TiAs2O6Cl2 in P-3
functional: rVV10
unit-cell volume (11 atoms): 218.4 Å³

Cu₄SiO₄ in I4̄m2
functional: DFT-r2SCAN
cell volume: 261.5 Å³
number of formula units Z: 2
volume per atom: 14.53 Å³

Co₈Sn in I4/mmm
functional: HSE03
volume of the conventional unit cell (Z = 2): 224.0 Å³

NbZrN₂ in P6̄m2
functional: PET-MAD-S 1.6 (machine-learned potential)
unit cell volume (Z = 1): 45.23 Å³

In₃GaTe₂Se₂ in P3m1
functional: PBE+D3(BJ)
conventional cell volume: 247.2 Å³
number of atoms in the cell: 8

Nb₃₃B₆N₁₄ in P321
functional: DFT-PBEsol
cell volume: 675.8 Å³
number of atoms in the cell: 53
volume per atom: 12.75 Å³

europium monotelluride (EuTe) in P6₃/mmc
functional: r2SCAN+rVV10
unit cell volume (Z = 2): 140.6 Å³

Hf₇TeO₁₆ in Pc
functional: DFT-r2SCAN
unit cell volume: 567.4 Å³
number of formula units Z: 2

LiCuIBr in R3m
functional: DFT-PBE
volume of the unit cell (hexagonal axes): 327.6 Å³
number of formula units Z: 3
volume per atom: 27.30 Å³

CdPbGeO4 in Pmc21
functional: DFT-PBEsol
unit cell volume: 193.7 Å³
number of atoms in the cell: 14

HgCd₇Te₈ in F4̄3m
functional: r2SCAN+rVV10
unit cell volume: 2216 Å³
number of atoms in the cell: 64
volume per atom: 34.62 Å³

Hg₁₁Cd₉Te₄S₁₆ in P4̄
functional: r2SCAN+rVV10
unit cell volume: 1074 Å³
number of formula units Z: 1

NaTlS in P3m1
functional: N12
unit cell volume: 82.71 Å³
number of atoms in the cell: 3

W₂Ti₃Hf₂N₇ in R3m
functional: r2SCAN+rVV10
cell volume V (hexagonal axes, Z = 3): 428.0 Å³

K3AuSe2 in R-3c
functional: DFT (LDA)
unit cell volume (hexagonal axes, 36 atoms): 1149 Å³

CuAg3Br4 in P-43m
functional: GFN1-xTB (tight binding)
unit-cell volume (Z = 1): 237.1 Å³
volume per atom: 29.64 Å³